crystal  space group  method  result
ordered Sb2Se0.5Te2.5  C2/m, monoclinic  PET-MAD-S 1.6+D3(BJ) (machine-learned potential)  shear modulus (Hill average) 17.56 GPa; Young's modulus (Hill average) 43.95 GPa; Poisson's ratio (Hill average) 0.252; longitudinal speed of sound in a polycrystal 2.908 km/s; transverse speed of sound in a polycrystal 1.675 km/s; elastic Debye temperature 174.5 K
Rb3VO8  I-42m, tetragonal  PET-OMAD-S (machine-learned potential)  shear modulus (Hill average) 14.95 GPa; Young's modulus (Hill average) 39.07 GPa; elastic constant C11 75.48 GPa; elastic constant C12 21.84 GPa; elastic constant C13 18.11 GPa; elastic constant C33 45.37 GPa